Simulation summary

[GGA-PBEsol] PtSeTe (P21/m): calculated band gap = 0.00 eV
[r²SCAN] Cd2OS (Cm), at 300 K: cutoff frequency for 50% of the phonon heat transport in 100 nm grains = 53 1/cm, cutoff frequency for 90% of the phonon heat transport in 100 nm grains = 129 1/cm
[r²SCAN+DMFT at 600 K with a fixed double counting, paramagnetic] C4Mn4Y (I4/m), double counting: fixed, bands: r2scan, kelvin: 600: Eg (DMFT, paramagnetic) = 0.0 eV, effective mass enhancement from dynamical mean-field theory = 1.37, Sommerfeld coefficient γ per formula unit from DMFT = 25.0 mJ/(mol K²), max. long-lived local moment mz (DMFT, PM phase) = 0.32 μB, largest DMFT instantaneous on-site magnetic moment (z component) = 1.90 μB
[r²SCAN] Cu2HfZn (Fm-3m): optical dielectric constant (real part, 633 nm) = -6.0, imaginary part of the dielectric function at 633 nm = 16